Calculated properties

MoAs2 in C2/m, initial space group C2/m / DFT-r2SCAN / shortest distance from Mo to another atom 2.578 Å
YSi2(10-11) [P6/mmm]/YInO3(11-20) [P63cm] interface / r²SCAN+rVV10 (remark: this method failed a lab check: work of separation) / work of separation 1.09 J/m²